DFT results

compound	space group	theory	result
Gd₃YFe₄O₁₂	#6	PBE+U	unit cell volume (Z = 1) 235.6 Å³; volume per atom 11.78 Å³
IrPdSi	F-43m	SCAN	unit cell volume (12 atoms) 174.0 Å³